crystal	symmetry	functional	remark	result
Ca$_{2}$LaCu$_{2}$GaO$_{7}$	P1, no. 1	r²SCAN+U	-	unit cell volume (26 atoms) 331.8 Å³
C$_{4}$H$_{9}$Sb$_{7}$	P2$_{1}$/m, no. 11	rVV10	doubtful: the cells may differ in a second way, such as a distortion that only some of them made, so their differences needn't come from the stated change	conventional cell volume (Z = 2) 746.4 Å³
Sb$_{2}$Ga$_{3}$P$_{5}$	R3m, no. 160	MACE-MPA-0 (machine-learned potential)	-	cell volume (hexagonal axes) 759.9 Å³; number of atoms in the cell 30; volume per atom 25.33 Å³
Nb-Ag-Ni compound NbAgNi$_{4}$	F$\bar{4}$3m, no. 216	r2SCAN	-	volume of the conventional unit cell 298.2 Å³; number of atoms in the cell 24; volume per atom 12.43 Å³